First-principles data

formula	symmetry	theory	remark	result
NiCo3	P4/mmm	MACE-MPA-0 (machine-learned potential)	-	second-order elastic constant C11 163.6 GPa; second-order elastic constant C12 251.1 GPa; second-order elastic constant C13 188.2 GPa; second-order elastic constant C33 251.7 GPa; second-order elastic constant C44 147.8 GPa
RbLiAg2Te2	P-3m1, No. 164	MACE-MPA-0 (machine-learned potential)	doubtful: the cell is unstable against strain in DFT	second-order elastic constant C11 39.87 GPa; second-order elastic constant C12 41.44 GPa; second-order elastic constant C13 13.27 GPa; second-order elastic constant C33 38.96 GPa; second-order elastic constant C44 2.67 GPa
NiMgS2	P-4m2, No. 115	r2SCAN+rVV10	doubtful: the cell is unstable against strain in DFT	second-order elastic constant C11 57.00 GPa; second-order elastic constant C12 107.1 GPa; second-order elastic constant C13 12.88 GPa; second-order elastic constant C33 27.23 GPa; second-order elastic constant C44 6.78 GPa
Mn3SnAs	P-4m2, No. 115	GGA-PBEsol	doubtful: the cell is unstable against strain in DFT	second-order elastic constant C11 103.7 GPa; second-order elastic constant C12 70.22 GPa; second-order elastic constant C13 47.77 GPa; second-order elastic constant C33 96.23 GPa; second-order elastic constant C44 -54.52 GPa
IrAg	Pm-3m, No. 221	r²SCAN	doubtful: the cell is unstable against strain in DFT	second-order elastic constant C11 164.8 GPa; second-order elastic constant C12 227.7 GPa; second-order elastic constant C44 124.1 GPa
ZrWSe2Te2	P-6m2, No. 187	rVV10	doubtful: the cell is unstable against strain in DFT	second-order elastic constant C11 25.84 GPa; second-order elastic constant C12 43.18 GPa; second-order elastic constant C13 27.69 GPa; second-order elastic constant C33 46.06 GPa; second-order elastic constant C44 11.28 GPa
NbRhNi	I4mm, No. 107	PET-OMat-S (machine-learned potential)	-	second-order elastic constant C11 219.8 GPa; second-order elastic constant C12 230.9 GPa; second-order elastic constant C13 148.8 GPa; second-order elastic constant C33 321.7 GPa; second-order elastic constant C44 72.13 GPa
Ca3Nb2O8	R-3m	GGA-PBEsol	doubtful: the cell is unstable against strain in DFT	second-order elastic constant C11 109.0 GPa; second-order elastic constant C12 62.41 GPa; second-order elastic constant C13 82.94 GPa; second-order elastic constant C33 254.6 GPa; second-order elastic constant C44 -114.7 GPa
α-TiCu4	-	EAM (force field)	-	second-order elastic constant C11 112.1 GPa; second-order elastic constant C12 55.75 GPa; second-order elastic constant C13 55.96 GPa; second-order elastic constant C33 75.59 GPa; second-order elastic constant C44 41.00 GPa
YPt2NiB	P4/mmm, No. 123	GGA-PBEsol	doubtful: the cell is unstable against strain in DFT	second-order elastic constant C11 299.6 GPa; second-order elastic constant C12 139.7 GPa; second-order elastic constant C13 125.5 GPa; second-order elastic constant C33 268.4 GPa; second-order elastic constant C44 9.57 GPa
YAu2As2	P-3m1	PET-OMat-S (machine-learned potential)	-	second-order elastic constant C11 127.8 GPa; second-order elastic constant C12 76.08 GPa; second-order elastic constant C13 59.62 GPa; second-order elastic constant C33 100.7 GPa; second-order elastic constant C44 -1.67 GPa